ZnSrO2 [#62], temperature: 300, carriers: electrons, doping: 19 by AMSET in r2SCAN with spin-orbit coupling => μ_n at 300 K from AMSET 93 cm2/V·s, AMSET thermopower at n = 10¹⁹ cm⁻³ and T = 300 K -139 uV/K, n-type PF_max at 300 K calculated with AMSET 3.3 μW/(cm K²)